Simulation summary

[DFT-r2SCAN] Ti6C3N2 (space group C2/m), -2% biaxial strain in the (010) plane: maximum distance from C to its first-shell neighbors = 2.173 Å, lattice strain perpendicular to the (010) planes = 1.078 %
[r2SCAN with spin–orbit coupling] zinc-blende CdO, n-type conduction (remark: The undoped crystal's own electrons and holes change the coefficient by 10 μV/K or more up to 10¹⁸ per cm³ at 300 K, up to 10¹⁹ at 600 K and up to 10¹⁹ at 900 K, and the second set's often at heavier doping and lower temperature too. Those values hang on the gap, and on giving electrons and holes the same relaxation time. r2SCAN usually makes a gap too narrow. HSE06 gives these bands a gap of 0.97 eV): S at carrier concentration 1e+18 cm⁻³ and T = 600 K = -81 uV/K, S at carrier concentration 1e+19 cm⁻³ and T = 600 K = -92 uV/K
[r2SCAN+U] SrMgNiF6 (space group P-31c), at 300 K: cutoff frequency for 50% of the phonon heat transport in 100 nm grains = 66 1/cm, cutoff frequency for 90% of the phonon heat transport in 100 nm grains = 170 1/cm
[r2SCAN+rVV10] Sn23.1Ga9.7Mg3.2O64 glass (remark: a learned potential made the glass): k_min(300 K) in the Cahill-Pohl model = 1.0 W/m-K, Cahill–Pohl κ_min in the high-temperature limit = 1.1 W/m-K, longitudinal acoustic velocity = 5.39 km s⁻¹, transverse elastic wave velocity = 2.83 km s⁻¹
[SG4] Ti3Ga (space group Pm-3m), (111) surface, 6.9 Å film: density of states N(E) averaged over approximately E_F ± 0.2 eV = 1.970 states/eV per atom
[DFT-r2SCAN] CuTaNbTe4 (space group Pm): elastic constant C46 = 2.3 GPa
[r2SCAN+rVV10] CoGe2 (110)/Li3N (10-10) (remark: this method failed a lab check: work of separation): work of interfacial separation = 1.47 J/m2
[r2SCAN with spin–orbit coupling] SrSn3Br8 (space group R-3m): spin splitting ΔE_VB = 0.00 meV, linear-in-k valence-band spin-splitting parameter = 0.00 eV Å, energy separation of the spin-split conduction bands = 0.00 meV, spin-splitting coefficient α_CB = 0.00 eV Å
[DFT-HSE06] RbNCl (space group P2_1/c): computed VBM–CBM gap = 5.60 eV
[DFT-r2SCAN] LuAgSi (space group P-62m): a-axis resistivity at 300 K = 100 μΩ cm, resistivity parallel to c at 300 K = 37 μΩ cm
[DFT-r2SCAN] Nb4Ir5Ga (space group Pmmm): computed E_g^SOC = 0.00 eV
[r2SCAN+rVV10] GeSeS glass (atomic ratio Ge:Se:S = 27:14:59) (remark: a learned potential made the glass): mass density ρ_m = 2.897 g/cm^3, Young's modulus E = 12.646 GPa, CN_avg = 2.543, mean bond distance = 2.242 Å, energy of formation ΔE_f = -0.208 eV/atom
[r2SCAN+U] Lu2NiO5 (space group P4_2/mbc): total magnetic moment per atom = 0.00 μB per atom
[DFT-r2SCAN] CsKMg2P2 (space group P4mm): volume per atom = 27.6 A^3/atom
[r2SCAN+rVV10] Ge2S3 (space group Pnma): energy above the convex hull = 83 meV atom⁻¹, atomization energy per atom = 3.75 eV/atom, mass per unit volume = 3.87 g/cm^3
[r2SCAN+rVV10] BaSnF6 (space group R-3): volume per atom = 14.2 A^3/atom